crystal  symmetry  functional  ratio of the highest to the middle plasma frequency
monoclinic Y8C3I10  No. 12  r²SCAN+rVV10  5.7
monoclinic La4CuTe8  No. 6  r²SCAN+rVV10  18.7